* SnS2 (R-3m): rVV10 volume of the unit cell (hexagonal axes) 637.8 Å³, number of atoms in the cell 27
* MgRuB (P6_222): r²SCAN unit-cell volume (18 atoms) 238.0 Å³, volume per atom 13.22 Å³
* Ba2MgAsP (Cmc2_1): r2SCAN+rVV10 volume of the unit cell (Z = 4) 623.2 Å³
* Ti6RhIr5 (C2/m): r²SCAN unit cell volume 355.7 Å³, number of formula units Z 2, volume per atom 14.82 Å³
* MoPd3 (R-3m): LDA volume of the unit cell (hexagonal axes, 12 atoms) 171.8 Å³
* WGePt (I4mm): GGA-PBE unit cell volume 96.75 Å³, number of atoms in the cell 6
* PaAlC2 (P3m1): r²SCAN unit cell volume 59.92 Å³, number of atoms in the cell 4
* C40 TaSi2: SevenNet-0 (machine-learned potential) unit-cell volume (Z = 3) 132.1 Å³